Calculated properties

Formula	Space group	Functional	Remark	Magnetic moment [μB per atom]
La2YB10O19	No. 5	r2SCAN meta-GGA	-	0.03
BaGd2ZnO5	No. 62	B3LYP	in its own antiferromagnetic order	0.00
K2Np2TiS6	No. 12	r²SCAN+rVV10	-	0.73
TaCO4	No. 1	r²SCAN+rVV10	-	0.00